First-principles data

Task: estimate the r²SCAN result for trigonal BiZnAu₄La₂ (space group P3̄m1).
Answer: absorption of a small sphere in water (400 to 700 nm) 18 μm²/μm³ and absorption of a small sphere in water (700 to 1350 nm) 6.3 μm²/μm³

Task: estimate the r²SCAN result for orthorhombic Ga₃Zn₃Zr₂ (space group Pmmm).
Answer: shear modulus 78.5 GPa, Young's modulus 191 GPa, Poisson ratio 0.22, density 7.43 g/cm³, hydrostatic bulk modulus 113 GPa and universal anisotropy index 0.01

Q: What does r²SCAN give for rhombohedral CuSmO₂ (space group R3̄m)?
A: The highest polar longitudinal frequency is 714 cm-1.

Task: estimate the r2SCAN+SOC result for cubic MnCrMo₂ (space group Fm3̄m).
Answer: theoretical band gap 0.0 eV

Q: What does r²SCAN give for orthorhombic GaZnCsF₆ (space group Imma)?
A: The electrons per atom (filled shells, Ga 4p) is 0.6, the band centre from the valence band top (filled shells, Ga 4p) is -4.66 eV, the electrons per atom (filled shells, F 2p) is 5.7 and the band centre from the valence band top (filled shells, F 2p) is -3.00 eV.

Q: What does r²SCAN give for Ca2Zn3Si (space group R-3m)?
A: The density is 4.427 g/cm³, the mean distance to the nearest neighbour is 2.855 Å, the lattice constant a is 5.378 Å, the lattice constant c is 13.68 Å and the mean distance from the Zn site to its 12 nearest neighbours is 2.960 Å.

Q: What does r²SCAN give for orthorhombic SnAg₂CaSe₄ (space group Imma)?
A: The plasma frequency is 2.26 eV, the rms Fermi velocity is 3.33 ×10⁵ m/s, the resistivity times mean free path is 38.3 ×10⁻¹⁶ Ω m², the lowest plasma frequency is 1.94 eV, the highest plasma frequency is 2.50 eV and the resistivity times mean free path along best axis is 28.8 ×10⁻¹⁶ Ω m².

Task: estimate the r2SCAN+rVV10 result for NaICl2 (space group R-3m).
Answer: electron mass (in the ab plane) 1.6 m_e and electron mass (along c) 0.27 m_e

Q: What does r2SCAN+rVV10 give for orthorhombic BaSiO₃(001) covered by tetragonal MgF₂(101)?
A: The work of separation is 0.989 J/m², the shortest distance across is 2.06 Å and the interface dipole is 2.14 eV.

Task: estimate the r2SCAN+rVV10 result for hexagonal In₂ZnS₄ (space group P3̄m1).
Answer: bulk over shear modulus 2.40, longitudinal sound speed 3.75 km/s, transverse sound speed 1.94 km/s, mean sound speed 2.17 km/s, Debye temperature 227 K and minimum lattice thermal conductivity 0.52 W/(m K)

Q: What does r2SCAN with HSE06 band edges give for interstitial H in Nb2P4O15 (space group P21)?
A: The unpaired electrons (charge +1) is 0.00 and the unpaired electrons (charge 0) is 1.

Task: estimate the r²SCAN result for cubic Ni₂₁Zr₂B₆ (space group Fm3̄m).
Answer: bulk modulus 242 GPa